HSE06 hybrid DFT gives Be1 N2 Si1 (R32, no. 155) a unit cell volume (hexagonal axes, Z = 9) of 362.5 Å³.